1. GeAsSe in C2/m: r2SCAN+rVV10 nearest-neighbour bond length d(Ge–Se) 2.38 Å, first-neighbor distance r(As–As) 2.48 Å
2. Yb₂SiS₄ in P2₁/m: DFT (r2SCAN) nearest-neighbour bond length d(Si–S) 2.11 Å, nearest-neighbour bond length d(Yb–S) 2.79 Å
3. C₆H₁₁Cd₂Cl₅N₂O₃ in P-1: r2SCAN+rVV10 nearest-neighbour bond length d(H–O) 0.98 Å, nearest-neighbour bond length d(H–C) 1.08 Å, nearest-neighbour bond length d(C–O) 1.22 Å, nearest-neighbour bond length d(N–C) 1.33 Å, nearest-neighbour bond length d(H–Cl) 2.13 Å, nearest-neighbour bond length d(Cd–O) 2.35 Å
4. Ba2CuCl6 in P21/c: r2SCAN+U+rVV10 nearest-neighbour bond length d(Cu–Cl) 2.29 Å, nearest-neighbour bond length d(Ba–Cl) 3.10 Å
5. ordered Ba₀.₇₅Ca₀.₂₅ in P2/m: DFT (r2SCAN) first-neighbor distance r(Ba–Ba) 4.10 Å, first-neighbor distance r(Ca–Ca) 4.24 Å
6. DyTbI₆ in C2: r2SCAN+rVV10 nearest-neighbour bond length d(Dy–I) 3.02 Å, nearest-neighbour bond length d(Tb–I) 3.03 Å
7. Al₃AuY₃Ge₂ in P-62m: DFT (r2SCAN) nearest-neighbour bond length d(Au–Al) 2.69 Å, nearest-neighbour bond length d(Al–Ge) 2.76 Å, nearest-neighbour bond length d(Y–Au) 2.92 Å
8. Pu₃AgK₄S₈ in C2/m: r2SCAN+rVV10 nearest-neighbour bond length d(Pu–S) 2.71 Å, nearest-neighbour bond length d(Ag–S) 2.84 Å, nearest-neighbour bond length d(K–S) 3.09 Å